Calculated properties

Hg2Zn4Se3Te3 (P3m1, trigonal) by r²SCAN+rVV10 → volume of the unit cell (12 atoms) 327.8 Å³
HgMg3Te4 (Amm2, orthorhombic) by TM → conventional cell volume 536.0 Å³, number of atoms in the cell 16, volume per atom 33.50 Å³